CrNi5Pd2 (space group I4/mmm) by r2SCAN -> avg. Im ε_inter for λ from 800 to 2500 nm 66
NH4F·NH3 (space group Pca21) by r2SCAN+rVV10 -> Pugh's ductility index (B/G) 3.48, longitudinal wave velocity 5.46 km/s, speed of sound (transverse waves) 2.49 km/s, average sound velocity 2.81 km/s, Debye temperature θ_D 414 K, lower limit of lattice thermal conductivity 1.4 W/(m K)
WCo4Ti5 (space group P4/mmm) by TPSS (remark: doubtful: the cells may be in different spin or electronic states, so their differences needn't come from the stated change) -> density of electronic states g(E) within roughly 0.2 eV on either side of the Fermi level 1.030 states/eV per atom
C5H4NO3PSn (space group P21/c) by r2SCAN+rVV10 -> hole effective mass m_h* at 22° from [100] 4.2 m_e, m_h* (∥ b) 5.7 m_e, effective mass of holes in a direction inclined at 6° to [101] 9.9 m_e
LiCu7In8Te16 (space group I-4), (114) surface by r2SCAN -> surface formation energy 0.38 J/m^2
amorphous boron zinc aluminum calcium oxide (B0.45Zn0.22Al0.17Ca0.16O1.31) by r2SCAN+rVV10 (remark: a learned potential made the glass) -> mass density ρ_m 3.124 g/cm^3, elastic modulus 69.155 GPa, mean cation coordination number 4.151, avg. bond length 1.857 Å, ΔE_form -2.630 eV atom⁻¹
CaLaSn2 (space group Amm2) by PBEsol + SOC -> resistivity temperature coefficient α at 300 K 0.35 % per K, electrical resistivity at 77 K 14 μΩ·cm, 8 nm wire resistivity at 300 K along the best of three axes 46 μΩ·cm, current-weighted MFP at 300 K 4.1 nm, transport relaxation time τ_tr (Drude model, 300 K) 11 fs, electronic thermal conductivity from the Wiedemann–Franz law at 300 K 10 W/(m K)
SrCaAgMg (space group Cm) by PBEsol -> volume per atom 30.8 A^3/atom
LiCu7 (space group Fm-3m), (111) surface by r2SCAN (remark: on the LiCu3 side of (111), O next to Cu and Li, H to Cu) -> r2SCAN dissociative adsorption energy of H2O (adjacent fragments) -0.85 eV
NaCaB5O9 (space group P21/c) by r2SCAN shifted to the HSE06 gap -> index of refraction at 589 nm for light polarized perpendicular to the ab-plane 1.56, index of refraction along b at a wavelength of 589 nm 1.61, n_a(589 nm) 1.61
AgSnSiSe4 (space group I-4) by r2SCAN+rVV10 (remark: elastically unstable) -> mass per unit volume 4.78 g/cm^3
Ag2CdSiS4 (space group I-42m) by r2SCAN + SOC -> intrinsic a-axis conductivity per unit relaxation time (σ_a/τ) at T = 900 K 0.0016 ×10¹⁸ per Ω m s, intrinsic c-axis conductivity normalised by the relaxation time τ at 900 K 0.0011 ×10¹⁸ per Ω m s